Simulation summary

Task: estimate the r²SCAN+rVV10 result for monoclinic C12H10Mn2N4O10 (P2_1/c, monoclinic).
Answer: effective electron mass at 4° to the a* axis 12 m_e, electron effective mass along the b axis 15 m_e and electron effective mass at 4° from the c axis 29 m_e

Q: What does hybrid DFT (HSE06) give for Mn on Ga's site next to Sc on Ga's site in wurtzite GaN (P63mc) (remark: shallow levels aren't counted)?
A: The maximum stable charge is 2 e and the lower limit of the stable charge-state range is -1 e.

Q: What does DFT (r2SCAN) give for tetragonal FeCoIr2 (I-4m2, tetragonal)?
A: The bulk modulus is 255 GPa.

Q: What does DFT (r2SCAN) give for MgAl2O4 spinel (uniaxial strain ε = -0.75% along [111])?
A: The optical transition energy (median) is 13.95 eV, the strain energy per atom is 0.671 meV atom⁻¹ and the uniaxial normal stress (compression negative) is -2.801 GPa.

Q: What does DFT (r2SCAN) give for orthorhombic CaRh2B2 (Fddd, orthorhombic)?
A: The bulk modulus is 162 GPa.

Task: estimate the r²SCAN+rVV10 result for the cubic CoAl2O4(111)/rhombohedral MgB9N(0001) interface.
Answer: work of separation 2.17 J m-2, shortest distance across the interface 1.47 Å and interfacial dipole energy 0.48 eV

Q: What does DFT (r2SCAN) give for amorphous Al–Si–Ta–Y–O (13.1 at.% Al, 10.3 at.% Si, 8.6 at.% Ta, 2.4 at.% Y and 65.5 at.% O) (remark: a learned potential made the glass)?
A: The formation energy is -3.044 eV per atom.

Task: estimate the DFT (r2SCAN) result for orthorhombic Ni2Ge (Pnma, orthorhombic).
Answer: total magnetic moment per atom 0.00 μB/atom

Q: What does r²SCAN+rVV10 give for orthorhombic CsHoSiS4 (P2_12_12_1, orthorhombic) (temp. 300 K)?
A: The κ_lat (a axis) is 1.0 W m⁻¹ K⁻¹, the lattice contribution to the b-axis thermal conductivity is 1.6 W m⁻¹ K⁻¹ and the lattice thermal conductivity κl in the c direction is 0.50 W m⁻¹ K⁻¹.

Q: What does DFT (r2SCAN) give for orthorhombic Sr4Ag3Ga (Pmm2, orthorhombic)?
A: The mean atomic volume is 31.5 Å^3/atom.

Task: estimate the r²SCAN+U result for rhombohedral NiPuF6 (R-3, rhombohedral).
Answer: total magnetic moment per atom 0.25 μB/atom

Task: estimate the DFT (r2SCAN) result for orthorhombic Bi2CuSbS5 (Cmc2_1, orthorhombic).
Answer: stiffness coefficient c11 108 GPa, stiffness coefficient c12 20.9 GPa, stiffness coefficient c13 27.2 GPa, stiffness coefficient c22 35.4 GPa, stiffness coefficient c23 19.7 GPa and stiffness coefficient c33 54.7 GPa

Q: What does Boltzmann equation in r²SCAN give for NiCr2S4 (C2/m) (remark: without scattering by spins)?
A: The κL,max/κL,min at room temperature (r2SCAN, BTE) is 1.73, the smallest principal value of the lattice thermal conductivity tensor at room temperature from the Boltzmann transport equation with r²SCAN is 4.59 W m⁻¹ K⁻¹ and the mean phonon thermal conductivity at room temperature calculated with the r2SCAN functional is 6.35 W m⁻¹ K⁻¹.

Task: estimate the DFT (r2SCAN) result for Hf8CN4 (R-3m).
Answer: maximum ρλ over the transport axes 17.4 ×10⁻¹⁶ Ω m²

Q: What does DFT (r2SCAN) give for Ca2Ge (Pnma)?
A: The phonon cut-off frequency ν_max is 242 cm^-1, the phonon band center is 145 cm^-1, the ΘD from the first moment of the phonon DOS is 278 K, the width of the largest phonon bandgap is 0 cm^-1, the zero-point energy is 27.0 meV atom⁻¹ and the specific heat at constant volume at 298 K is 0.468 J/g·K.

Task: estimate the r²SCAN+rVV10 result for tetragonal Be2SiAs2Te (I-4m2, tetragonal) (temperature: 300).
Answer: κL along c at room temperature (r2SCAN-BTE) 44.59 W m⁻¹ K⁻¹

Task: estimate the r²SCAN, at 300 K with vibrations result for tetragonal MgZn4Te5 (I-4, tetragonal).
Answer: phonon-corrected volume V at room temperature from the r2SCAN meta-GGA 29.83 Å^3/atom

Task: estimate the DFT (r2SCAN) result for TmNiSi2 (Cmcm).
Answer: stiffness coefficient c44 92.7 GPa, stiffness coefficient c55 76.7 GPa and stiffness coefficient c66 79.5 GPa

Task: estimate the r²SCAN+U+rVV10 result for triclinic KSn2VBr8 (P-1, triclinic).
Answer: convex hull distance ΔE_hull 54 meV atom⁻¹, ρ 4.23 g/cm^3 and ΔHf (incl. SOC) -1.064 eV per atom

Task: estimate the MS2 result for α-MoO3 (Pnma, orthorhombic).
Answer: enthalpy of formation -1.90 eV per atom
As measured, it has a formation enthalpy of -756 kJ/mol (298 K).

Q: What does DFT (r2SCAN) give for monoclinic Sr2CuAu2 (C2/m, monoclinic)?
A: The CIE L* is 77, the color coordinate a* is 1, the CIELAB b* is 7 and the CIELAB chroma is 7.

Q: What does DFT-PBEsol give for tetragonal TiPd4 (I4/m, tetragonal) (using the CrPd4 cell parameters) (remark: without LO-TO splitting)?
A: The highest Γ-point phonon frequency is 212 cm^-1.

Task: estimate the r²SCAN+rVV10 with HSE06 band edges result for zinc-site chromium (CrZn) in defect chalcopyrite ZnGa2Te4 (I-4, tetragonal) (remark: further charges may be stable).
Answer: ZPL energy for hole capture by the -1 charge state 0.98 eV, lattice reorganization energy λ (h⁺ capture, initial q = -1) 0.10 eV, photoluminescence peak energy for radiative recombination of a valence-band hole with the defect in charge state -1 0.87 eV and FWHM at room temperature of the luminescence from hole capture by a centre of charge -1 0.17 eV

Task: estimate the r²SCAN with HSE06 band edges result for tin-site carbon (CSn) in half-Heusler ZrNiSn (F-43m, cubic) (in the growth regime where the defect forms most readily).
Answer: ΔHf (EF = E_VBM + Eg/2) 4.62 eV

Task: estimate the vdW-DF3-opt2 result for Rb2GeBr2I2 (I4/mmm) (-1% biaxial strain in the (001) plane).
Answer: theoretical smallest valence-to-conduction band gap at the same k-point 1.283 eV

Task: estimate the DFT (r2SCAN) result for MgSnO3 (P21/m).
Answer: lowest zone-centre optic mode frequency (negative when imaginary) 92.90 cm^-1

Task: estimate the DFT-PBEsol result for MgZnO2 (P3m1).
Answer: mean atomic volume 11.8 Å^3/atom

Q: What does DFT (r2SCAN) give for cubic CsSrIrH6 (F-43m, cubic)?
A: The ρ is 5.072 g/cm^3, the mean nearest-neighbour (NN) spacing is 1.954 Å, the a is 8.186 Å and the average distance from the Sr site to its 12 nearest neighbors is 2.917 Å.

Task: estimate the r²SCAN+rVV10 with HSE06 band edges result for germanium-site antimony (SbGe) in tetragonal AgInGeTe4 (I-4, tetragonal) (remark: further charges may be stable).
Answer: ZPL energy for hole capture by the 0 charge state 0.75 eV, lattice reorganization energy λ (h⁺ capture, initial q = 0) 0.15 eV, average vibrational quantum for hole capture by a center of charge 0 14 meV, lower bound on the Huang–Rhys factor S for hole capture in charge state 0 10.6, crossing-point barrier for nonradiative multiphonon hole capture by the center in charge state 0 0.61 eV and photoluminescence peak energy for radiative recombination of a valence-band hole with the defect in charge state 0 0.60 eV

Task: estimate the DFT-PBEsol result for aluminum-site iron (FeAl) (next to 1 C and 3 N) in rhombohedral Al8C3N4 (R-3m, rhombohedral) (1-in-24 replacement).
Answer: substitutional energy 3.28 eV

Q: What does r²SCANh give for monoclinic CaAlSiN3 (Cc, monoclinic)?
A: The enthalpy of formation is -1.54 eV per atom.

Q: What does r²SCAN+rVV10 with HSE06 band edges give for Li on Cd's site in defect chalcopyrite CdAl2Te4 (I-4) (remark: further charges may be stable)?
A: The unpaired electron count at charge 0 is 1 and the unpaired electron count at charge -1 is 0.00.